Calculated properties

Calculations on LaAgIn5 (P4/mmm) with DFT (PBEsol) yield a cell volume per atom of 25.0 Å3/atom.
With r2SCAN with HSE06 band edges, we obtain for a Cl_O center in Lu2O6W (P2/c) (site 4g at 0.35 0.03 0.07) (remark: further charges may be stable) a number of unpaired electrons (q = +1) of 0.00 and a number of unpaired electrons (q = 0) of 1.
Calculations on the (V_O + Mg_Hf) complex in monoclinic hafnium oxide with PBE0 (remark: the host may rearrange around Mg_Hf–v_O(+2)) yield a (+2/0) thermodynamic transition level above the valence band edge of 1.35 eV.
Calculations on HgNa2S4Si (I-4) with DFT (r2SCAN) yield a modulus of rigidity of 10 GPa and a modulus of elasticity in tension of 27 GPa.